crystal; space group; system; theory; remark; result
half-Heusler LiInSn; F-43m; electrons; HSE06 + SOC; -; "maximum PF/τ at room temperature 14 ×10¹⁰ W/(m K² s); maximum PF/τ at 600 K 55 ×10¹⁰ W/(m K² s); maximum PF/τ at 900 K 120 ×10¹⁰ W/(m K² s)"
Ag2GeIn2Se6; Cc, No. 9; p-type carriers; r²SCAN + SOC; The undoped crystal's own electrons and holes change the coefficient by 10 μV/K or more up to 10¹⁹ per cm³ at 900 K, and the second set's often at heavier doping and lower temperature too. Those values, of which some even have their sign reversed, hang on the gap, and on giving electrons and holes the same relaxation time. r2SCAN usually makes a gap too narrow. HSE06 gives these bands a gap of 1.34 eV; maximum power factor divided by relaxation time at room temperature with a Seebeck coefficient magnitude of at least 100 μV/K 4.7 ×10¹⁰ W/(m K² s)
AsCdP; I212121, No. 24; electrons as charge carriers; r²SCAN + SOC; The undoped crystal's own electrons and holes change the coefficient by 10 μV/K or more up to 10¹⁸ per cm³ at 900 K, and the second set's often at heavier doping and lower temperature too. Those values hang on the gap, and on giving electrons and holes the same relaxation time. r2SCAN usually makes a gap too narrow. HSE06 gives these bands a gap of 1.16 eV; maximum power factor divided by relaxation time at room temperature with a Seebeck coefficient magnitude of at least 100 μV/K 5.1 ×10¹⁰ W/(m K² s)
ordered Mg0.25Zn0.75S; Pm, No. 6; electrons as charge carriers; r²SCAN + SOC; -; "maximum PF/τ at room temperature 1.9 ×10¹⁰ W/(m K² s); maximum PF/τ at 600 K 5.2 ×10¹⁰ W/(m K² s); maximum PF/τ at 900 K 9.3 ×10¹⁰ W/(m K² s)"
hexagonal yttrium sulfide fluoride; -; electrons as charge carriers; r²SCAN + SOC; -; "maximum PF/τ at room temperature 13 ×10¹⁰ W/(m K² s); maximum PF/τ at 600 K 36 ×10¹⁰ W/(m K² s); maximum PF/τ at 900 K 61 ×10¹⁰ W/(m K² s)"
GeO6Te2; P21/c, No. 14; electrons as charge carriers; HSE06 + SOC; -; "maximum PF/τ at room temperature 20 ×10¹⁰ W/(m K² s); maximum PF/τ at 600 K 30 ×10¹⁰ W/(m K² s); maximum PF/τ at 900 K 35 ×10¹⁰ W/(m K² s)"
Bi2S2Se; Immm, No. 71; p-type carriers; HSE06 + SOC; -; maximum power factor divided by relaxation time at room temperature with a Seebeck coefficient magnitude of at least 100 μV/K 11 ×10¹⁰ W/(m K² s)
strontium diselenite; P-1, No. 2; p-type carriers; r²SCAN + SOC; The holes are so heavy that they may hop rather than move in bands, which the calculation assumes; "maximum PF/τ at room temperature 3.8 ×10¹⁰ W/(m K² s); maximum PF/τ at 600 K 4.5 ×10¹⁰ W/(m K² s); maximum PF/τ at 900 K 4.4 ×10¹⁰ W/(m K² s)"